Computed values

Task: estimate the r2SCAN+rVV10 result for tetragonal La₂SnTe₄ in I4̄2d.
Answer: unit-cell volume 904.1 Å³ and number of atoms in the cell 28

Task: estimate the r2SCAN meta-GGA result for tetragonal SrCd₂Ge₂ in I4/mmm.
Answer: unit-cell volume 239.4 Å³ and number of atoms in the cell 10

Task: estimate the GGA-PBEsol result for tetragonal CsKAgScCl₆ in P4/nmm.
Answer: unit-cell volume (Z = 2) 538.1 Å³

Q: What does r2SCAN meta-GGA give for trigonal LiHf₃Re₂ in P3̄m1?
A: The unit-cell volume (Z = 1) is 104.5 Å³.

Task: estimate the r2SCAN+rVV10 result for monoclinic AgAuSiSe₃ in Cc.
Answer: unit-cell volume 568.1 Å³ and number of formula units Z 4

Task: estimate the r2SCAN+rVV10 result for BaScSi3 in P6/mmm.
Answer: unit-cell volume (20 atoms) 471.6 Å³

Q: What does GGA-PBEsol give for tetragonal Zn₂SSe in P4̄m2?
A: The unit-cell volume is 165.9 Å³ and the number of atoms in the cell is 8.

Task: estimate the GGA-PBEsol result for Co6PtPd in Cm.
Answer: unit-cell volume (48 atoms) 560.4 Å³

Task: estimate the PET-OMat-S (machine-learned potential) result for orthorhombic ZrTi₂VSi₄ in Pmmm.
Answer: unit-cell volume (Z = 1) 120.9 Å³

Task: estimate the r2SCAN+rVV10+SOC result for cubic FrCsAgAlCl₆ in F4̄3m.
Answer: unit-cell volume (40 atoms) 1055 Å³

Q: What does GGA-PBEsol give for LaCuZn2Si in Imm2?
A: The unit-cell volume (10 atoms) is 177.2 Å³ and the volume per atom is 17.72 Å³.

Task: estimate the r2SCAN meta-GGA result for tetragonal MgCdSe₂ in I4̄2d.
Answer: unit-cell volume 439.6 Å³ and number of atoms in the cell 16